Calculated properties

When AuSn4Sb5 (Fmmm) is calculated with r²SCAN, the cell volume is 1108 Å³ and the number of formula units Z is 4. We ran PBE+D3 on ZnTe (F-43m) and found that its unit-cell volume is 234.2 Å³, its number of atoms in the cell is 8 and its volume per atom is 29.28 Å³. When SnSiO4 (Pmn2_1) is calculated with vdW-DF-C09, the conventional cell volume is 121.5 Å³ and the number of formula units Z is 2. When CaHgSn2P2 (P-3m1) is calculated with r²SCAN, the unit-cell volume is 154.5 Å³ and the number of formula units Z is 1. We ran r²SCAN on Ti3TaNb (C2/m) and found that its cell volume (Z = 4) is 352.4 Å³ and its volume per atom is 17.62 Å³. When IrCuZnAl (I-4m2) is calculated with PET-OMAD-S (machine-learned potential), the conventional cell volume (8 atoms) is 104.6 Å³. When Sn2Te2Se (C2/m) is calculated with LDA, the volume of the conventional unit cell is 283.0 Å³, the number of atoms in the cell is 10 and the volume per atom is 28.30 Å³. When CaSiF6 (Fm-3m) is calculated with vdW-DF-C09, the unit cell volume (Z = 4) is 488.2 Å³. We ran revPBE+D3(BJ) on CsKCl2 (Cmcm) and found that its unit cell volume is 595.5 Å³, its number of formula units Z is 4 and its volume per atom is 37.22 Å³. When CoRhAl (P3m1) is calculated with MACE-MPA-0 (machine-learned potential), the volume of the unit cell (Z = 1) is 39.34 Å³. We ran r2SCAN+D4 on As2Se3 (P-3m1) and found that its unit cell volume (5 atoms) is 117.0 Å³. We ran MACE-MPA-0 (machine-learned potential) on AgAu (R-3m) and found that its volume of the conventional unit cell (hexagonal axes) is 107.7 Å³, its number of formula units Z is 3 and its volume per atom is 17.95 Å³.